crystal & symmetry & system & functional & result \\
\hline
cubic WSI & F-43m, #216 & - & DFT (r2SCAN) & clamped-ion dielectric permittivity ε(∞) 8.17; lowest optical phonon frequency at Γ 87 1/cm; maximum phonon frequency ω$_{max}$ at Γ (with NAC) 435 1/cm; polar coupling factor 1/ε(∞) − 1/ε(0) 0.0037 \\
GaAl3Sb4 & P3m1 & - & DFT-PBEsol & lowest Γ-point phonon frequency excluding acoustic modes (imaginary reported as negative) 37.97 1/cm; directionally averaged lattice thermal conductivity κ$_L$ at 300 K 24.31 W/m-K; κ$_L$ perpendicular to c at 300 K 26.32 W/m-K; c-axis κ$_{lat}$ at 300 K 20.28 W/m-K; mean phonon thermal conductivity κ$_{ph}$ at 300 K, excluding phonon-isotope scattering 24.71 W/m-K \\
tetragonal CoNiGa$_2$ & P4/mmm, #123 & - & DFT (r2SCAN) & ρ 9.02 g/cc; signed distance to the hull of all other phases (positive above) 44 meV atom⁻¹; crystal binding energy relative to isolated atoms 4.03 eV/atom; N(E$_F$) 0.40 per eV per atom \\
trigonal FeCoSi & P-3m1, #164 & double counting: fixed, kelvin: 600 & PBEsol+DMFT at 600 K with a fixed double counting, paramagnetic & paramagnetic DMFT band gap 0.0 eV; largest persistent on-site moment along one axis in the paramagnetic DMFT solution 2.4 μ_B; largest single-axis instantaneous local moment from dynamical mean-field theory 2.62 μ_B \\
MgIn2SnP4 & Pmn21 & - & r²SCAN+rVV10 & net spin moment 0.00 μB per atom \\
NaTl-type LiIn & - & - & DFT-PBE & net spin moment 0.00 μB per atom \\
orthorhombic Gd$_2$B$_3$C$_2$ & Cmmm, #65 & - & DFT (r2SCAN) & volume 12.4 Å³/atom \\
hexagonal FeCoAs & P-62m, #189 & - & DFT (r2SCAN) & volume 12.5 Å³/atom \\